L12 TiPt<sub>3</sub> in Pm-3m, #221 was studied in PBEsol, where its cell volume (Z = 1) equals 59.24 Å³.
Within r²SCAN+rVV10, cobalt monotelluride in F-43m, #216 is found to have a cell volume of 205.8 Å³ and a number of atoms in the cell of 8.
AlPS4 in I-4 was studied in PET-OMat-S (machine-learned potential), where its cell volume equals 284.2 Å³ and its number of formula units Z equals 2.
Within r2SCAN, Li4CaZnFe4O10 in P1 is found to have a cell volume (Z = 1) of 231.0 Å³.
wurtzite cadmium(II) telluride in P6<sub>3</sub>mc, #186 was studied in HSE06, where its cell volume equals 141.4 Å³ and its number of formula units Z equals 2.
ZrSnSi<sub>2</sub>O<sub>8</sub> in I-4, #82 was studied in r2SCAN, where its cell volume equals 235.7 Å³, its number of formula units Z equals 2 and its volume per atom equals 9.822 Å³.
RhCo<sub>3</sub> in Cmmm, #65 was studied in PBE, where its cell volume equals 95.27 Å³ and its number of atoms in the cell equals 8.
Within r²SCAN+rVV10, WMoSe<sub>4</sub> in P2<sub>1</sub>/m, #11 is found to have a cell volume (12 atoms) of 255.3 Å³.
Within r2SCAN, Ni<sub>3</sub>IrS<sub>8</sub> in P-3m1, #164 is found to have a cell volume of 198.5 Å³ and a number of atoms in the cell of 12.
MgGeZnSe3 in P3m1 was studied in WC, where its cell volume (6 atoms) equals 121.3 Å³.
SrMnNiAs<sub>2</sub> in I-4m2, #119 was studied in MACE-MPA-0 (machine-learned potential) (remark: doubtful: it relaxed to a cell whose proportions differ from the given one's by over 8%), where its cell volume equals 195.3 Å³ and its number of formula units Z equals 2.
Within r2SCAN, ThIr<sub>2</sub>As<sub>2</sub> in P4/nmm, #129 is found to have a cell volume (10 atoms) of 185.0 Å³.
Within PBEsol, Ba<sub>2</sub>CaTe<sub>3</sub> in P-3m1, #164 is found to have a cell volume of 228.2 Å³ and a number of formula units Z of 1.
Ti<sub>4</sub>Mn<sub>2</sub>N in Fd-3m, #227 was studied in r2SCAN, where its cell volume equals 1518 Å³ and its number of atoms in the cell equals 112.
Within r2SCAN, Ba<sub>3</sub>Co<sub>8</sub>Rh<sub>2</sub>O<sub>17</sub> in R-3m, #166 is found to have a cell volume (hexagonal axes) of 1022 Å³ and a number of formula units Z of 3.
Within r2SCAN, Ba<sub>2</sub>NiAs<sub>2</sub> in I4/mmm, #139 is found to have a cell volume (Z = 2) of 342.3 Å³.
Within HSE06, chalcopyrite BeGeN<sub>2</sub> is found to have a cell volume (16 atoms) of 146.1 Å³.
Cu<sub>3</sub>S<sub>2</sub> in R32, #155 was studied in vdW-DF3-opt2, where its cell volume (hexagonal axes) equals 223.3 Å³, its number of atoms in the cell equals 15 and its volume per atom equals 14.89 Å³.
Within r2SCAN, LaYInAl in F-43m, #216 is found to have a cell volume of 435.5 Å³ and a number of formula units Z of 4.
Cs2Na(NH2)3 in P42/m was studied in r2SCAN, where its cell volume equals 787.7 Å³ and its number of atoms in the cell equals 48.
Within PBEsol, SiGe in Imm2, #44 is found to have a cell volume (8 atoms) of 179.9 Å³ and a volume per atom of 22.49 Å³.
Cs6VAs4 in P63mc was studied in r²SCAN+rVV10, where its cell volume (22 atoms) equals 898.3 Å³.
GaAl<sub>3</sub>As<sub>4</sub> in P-43m, #215 was studied in LDA, where its cell volume equals 179.0 Å³ and its number of formula units Z equals 1.
Within r2SCAN, Li6BeI8 in Fm-3m is found to have a cell volume of 1688 Å³, a number of formula units Z of 4 and a volume per atom of 28.13 Å³.
CaPb<sub>2</sub>Te<sub>3</sub> in P-3m1, #164 was studied in PET-MAD-S 1.6 (machine-learned potential), where its cell volume (6 atoms) equals 205.6 Å³.
Ti2Se in P63/mmc was studied in HISS, where its cell volume (6 atoms) equals 101.8 Å³ and its volume per atom equals 16.97 Å³.
Within r²SCAN+rVV10, Ca5Al2Bi6 in Pbam is found to have a cell volume of 792.2 Å³ and a number of formula units Z of 2.
Li2LuMnSe4 in P2/m was studied in r2SCAN, where its cell volume (8 atoms) equals 164.5 Å³.
Hf2Ti3Mn in R-3m was studied in r2SCAN, where its cell volume (hexagonal axes, 18 atoms) equals 312.3 Å³ and its volume per atom equals 17.35 Å³.
AgBTe2 in I-42d was studied in OFR2, where its cell volume (16 atoms) equals 380.9 Å³ and its volume per atom equals 23.81 Å³.
WMo<sub>2</sub>Ni<sub>2</sub> in I4mm, #107 was studied in r2SCAN, where its cell volume equals 136.3 Å³ and its number of formula units Z equals 2.
GaAlPSb in P2221 was studied in r2SCAN, where its cell volume equals 195.9 Å³, its number of formula units Z equals 2 and its volume per atom equals 24.49 Å³.